Calculated properties

Crystal  Space group  Case  Functional  Remark  Result
Li3TiPt4  I4/mmm, #139  -  r²SCAN  -  interband imaginary permittivity ε″ at 3 eV 13; interband imaginary permittivity ε″ at 5 eV 7.2
caesium hydrogen monofluorophosphate  P-1, #2  -  r²SCAN  -  magnetization M 0.00 Bohr magnetons per atom
LaAgO3  Pbcm  -  r²SCAN  without LO-TO splitting  highest Γ-point phonon frequency 644 cm^-1
CdGaAsS  R3m  Ga vacancy  r2SCAN with HSE06 band edges  -  zero-phonon line for hole capture in charge state +2 0.80 eV; Franck–Condon shift for hole capture at charge +2 0.71 eV; mean phonon energy of the q → q + 1 hole-capture transition with q = +2 17 meV; lower limit on the Huang–Rhys factor for hole capture by a center of charge +2 42.7; classical barrier for nonradiative hole capture in charge state +2 0.00 eV
Rh5Ir4Cu  P4/mmm, #123  -  r²SCAN  -  heat of formation 0.00 eV/atom
AgHg4F10  C2/m, #12  -  r²SCAN  -  energy offset ΔE to the next same-spin valence band 0.28 eV
SrLaRh  R-3m, #166  -  r2SCAN+rVV10  -  ħω_p (intraband, unscreened) 2.46 eV; energy of the lowest plasmon mode 10.08 eV; solar absorptance of an opaque sample 49 %; luminous transmittance of a 10 nm thick film 33 %; width of the hyperbolic region 0.00 eV; mean imaginary dielectric constant ε₂ due to interband transitions at wavelengths of 800 to 2500 nm 27
Ca2CrNbO6  P21/c, #14  1s core orbital of oxygen, reference: IrO2, in space group 136  r²SCAN  -  VBM-referenced binding energy (BE) 529.03 eV; binding energy shift ΔE_B -0.97 eV; core-level binding energy shift due to initial-state effects -2.22 eV; final-state screening contribution to the chemical shift 1.25 eV